LiIn2NpBr6 (space group P21/c)
functional: r2SCAN+U
magnetic moment on the neptunium atom: 3.77 Bohr magnetons